r2SCAN+rVV10 run on ordered AlSb0.5As0.5(102) slab [I-42d] finished: surface energy γ = 0.85 J/m²